rock-salt ZnO [Fm-3m], (110) surface, 9.1 Å film | DFT (PBEsol) (remark: doubtful: the gap is so narrow that the bands may be crossed or inverted) | computed E$_g$ (direct): 0.029 eV; vs expt.: bulk ZnO (P63mc): band gap = 3.37 eV (300 K)
Cd$_4$S$_3$Se [P$\bar{4}$3m], +2% uniaxial strain parallel to [110] | LDA+SOC | computed E$_g$ (direct): 0.476 eV
copper selenide (CuSe) [Pmmn] | r2SCAN+rVV10 | minimum principal-axis plasma energy ħω_p,min: 1.55 eV | solar-weighted absorptance of a planar surface: 50 % | −ε$_1$/ε$_2$ at 633 nm: 0.48 | 633 nm reflectivity: 40 % | T$_{vis}$ (daylight, 10 nm thick film): 77 % | variation of reflectance R with polarisation at 633 nm: 79 points
Fe2P-type Pd$_2$Si | r2SCAN meta-GGA | crystal density: 9.45 g/cc | decomposition energy (negative if stable): -106 meV atom⁻¹ | cohesive energy per atom: 4.97 eV per atom | D(E$_F$): 0.19 per eV per atom; vs expt.: density = 9.6 g/cm³